Calculated properties

| Compound | Space group | Theory | Formation energy from the elements [eV per atom] |
|---|---|---|---|
| CaPt₂GaPb | No. 129 | SOGGA | -0.55 |
| K₂Ce₂MgSe₆ | No. 12 | r²SCAN+rVV10 | -1.68 |
| Heusler Ru2MnGa | Fm-3m | LDA | -0.17 |
| NbMo₂C₂ | No. 166 | r²SCAN | -0.28 |